Simulation summary

cubic strontium fluoride, (001) in-plane biaxial strain of -3.6%, no out-of-plane cell relaxation by GGA-PBEsol => average nearest-neighbor distance 2.438 angstrom, min. Sr–1NN distance 2.438 angstrom, maximum first-shell bond length around strontium 2.438 angstrom
In6WO12 (space group No. 148), (0001) in-plane biaxial strain of +4.5%, no out-of-plane cell relaxation by GGA-PBEsol => average nearest-neighbor distance 2.078 angstrom, min. W–1NN distance 1.951 angstrom, maximum first-shell bond length around tungsten 1.951 angstrom
WCoCuAl (space group P4mm), (110) surface, 3.9 Å film by GGA-PBEsol => average nearest-neighbor distance 2.396 angstrom, distance between the top and bottom atomic planes of the slab 3.079 angstrom, shortest interatomic contact 2.349 angstrom
AuCu3-type ScIn3, (111)-oriented surface, 7.7 Å thick film by GGA-PBEsol => average nearest-neighbor distance 3.088 angstrom, distance between the top and bottom atomic planes of the slab 5.463 angstrom, shortest interatomic contact 3.020 angstrom
rock-salt hafnium nitride (space group No. 225), (001) in-plane biaxial strain of +3%, no out-of-plane cell relaxation by GGA-PBEsol => average nearest-neighbor distance 2.251 angstrom, min. N–1NN distance 2.251 angstrom, maximum first-shell bond length around nitrogen 2.318 angstrom
fcc La (space group Fm-3m), +2% biaxial strain in the (001) plane, other dimensions held by GGA-PBEsol => average nearest-neighbor distance 3.648 angstrom, min. La–1NN distance 3.648 angstrom, maximum first-shell bond length around lanthanum 3.684 angstrom
carbon (space group No. 227), +1.6% axial strain along [001] at fixed cross-section by GGA-PBEsol => average nearest-neighbor distance 1.548 angstrom, min. C–1NN distance 1.548 angstrom, maximum first-shell bond length around carbon 1.548 angstrom
ordered Hg0.5Zn0.5Se (space group No. 156), (11-20)-oriented surface, 4.1 Å thick film by r²SCAN => average nearest-neighbor distance 2.429 angstrom, distance between the top and bottom atomic planes of the slab 2.716 angstrom, shortest interatomic contact 2.377 angstrom
PtCoGeSi (space group Pm), +3% biaxial strain in the (100) plane, other dimensions held by GGA-PBEsol => average nearest-neighbor distance 2.363 angstrom, min. Si–1NN distance 2.307 angstrom, maximum first-shell bond length around silicon 2.845 angstrom
Sc2GaN3 (space group No. 139), same cell size and shape as Sc2AlN3 by GGA-PBEsol => average nearest-neighbor distance 2.125 angstrom, mean Ga-site bond distance (CN = 6) 2.168 angstrom
Nb2Mo3 (space group C2/m), (100) surface, 19.4 Å film by r²SCAN => average nearest-neighbor distance 2.676 angstrom, distance between the top and bottom atomic planes of the slab 17.87 angstrom, shortest interatomic contact 2.527 angstrom
lithium fluoride, +1.5% axial strain along [001] at fixed cross-section by GGA-PBEsol => average nearest-neighbor distance 2.003 angstrom, min. Li–1NN distance 2.003 angstrom, maximum first-shell bond length around lithium 2.033 angstrom
Al2GeSiO7 (space group No. 8), (010)-oriented surface, 11.8 Å thick film by GGA-PBEsol => average nearest-neighbor distance 1.716 angstrom, distance between the top and bottom atomic planes of the slab 10.89 angstrom, shortest interatomic contact 1.598 angstrom
rock-salt scandium nitride (space group No. 225), (001) in-plane biaxial strain of -3.6%, no out-of-plane cell relaxation by r²SCAN => average nearest-neighbor distance 2.168 angstrom, min. N–1NN distance 2.168 angstrom, maximum first-shell bond length around nitrogen 2.249 angstrom
rubidium sulfide (space group No. 225), same cell size and shape as Rb2Se by r²SCAN => average nearest-neighbor distance 3.487 angstrom, mean S-site bond distance (CN = 8) 3.487 angstrom
tantalum carbide (space group No. 187), same cell size and shape as WC by GGA-PBEsol => average nearest-neighbor distance 2.193 angstrom, mean Ta-site bond distance (CN = 6) 2.193 angstrom